Simulation summary

Crystal, Symmetry, System, Functional, Result
rhombohedral Cr3MnTa2, "R-3m, rhombohedral", -, DFT-r2SCAN, states at the Fermi level 0.81 per eV per atom
monoclinic IrLa4PdTe2, "P2/m, monoclinic", "neutral Te antisite on the Ir site (Te_Ir), 32-atom cell, from the pure elements", PET-MAD-S 1.6 (machine-learned potential), defect formation energy -1.98 eV
tetragonal Cu6S4Tl, "I4/mmm, tetragonal", "(103) face, outermost layer a half layer of Tl, subsurface Cu", DFT-r2SCAN, work function 4.73 eV
monoclinic La2N2Te, "C2/c, monoclinic", -, DFT-r2SCAN, electron Frohlich coupling 0.912; electron polaron binding 33 meV; electron polaron mass 0.54 m_e; hole Frohlich coupling 1.34; hole polaron binding 49 meV; mean longitudinal polar phonon 36 meV